{"formula": "TaNbAsP", "sg": "Imm2, no. 44", "xc": "PET-OMAD-S (machine-learned potential)", "volume of the unit cell [Å³]": 130.8, "number of atoms in the cell": 8}
{"formula": "gold(I) iodide", "sg": "P4₂/ncm, no. 138", "xc": "vdW-DF3-opt2", "volume of the unit cell (8 atoms) [Å³]": 253.8}
{"formula": "Hf₃Zn₃C", "sg": "Fd3̄m, no. 227", "xc": "r2SCAN", "volume of the unit cell [Å³]": 1739, "number of formula units Z": 16}
{"formula": "NaBeAlO₃", "sg": "Cc, no. 9", "xc": "r2SCAN", "volume of the unit cell (Z = 4) [Å³]": 238.3}
{"formula": "bismuth oxyselenide", "sg": "I4/mmm, no. 139", "xc": "WC", "volume of the unit cell [Å³]": 182.3, "number of formula units Z": 2, "volume per atom [Å³]": 18.23}
{"formula": "wurtzite BeO", "sg": "P63mc", "xc": "AM05", "volume of the unit cell (Z = 2) [Å³]": 27.49, "volume per atom [Å³]": 6.873}
{"formula": "tetragonal strontium stannate", "xc": "r2SCANh", "volume of the unit cell [Å³]": 262.4, "number of formula units Z": 4}
{"formula": "Sr2Pd3ZnAl2Ga2", "sg": "I212121", "xc": "PBEsol", "volume of the unit cell [Å³]": 786.3, "number of formula units Z": 4}
{"formula": "Ir₂PtCuAl₈", "sg": "C222, no. 21", "xc": "MACE-MPA-0 (machine-learned potential)", "volume of the unit cell (Z = 2) [Å³]": 377.6, "volume per atom [Å³]": 15.73}
{"formula": "Ti₆HfNb₂In₃", "sg": "Cmmm, no. 65", "xc": "HSE06", "volume of the unit cell (Z = 2) [Å³]": 448.1, "volume per atom [Å³]": 18.67}
{"formula": "CsKBr₂", "sg": "R3̄m, no. 166", "xc": "PBEsol", "volume of the unit cell (hexagonal axes) [Å³]": 486.5, "number of atoms in the cell": 12}
{"formula": "Pb7Bi2", "sg": "P-31m", "xc": "r2SCAN", "volume of the unit cell (Z = 1) [Å³]": 282.6}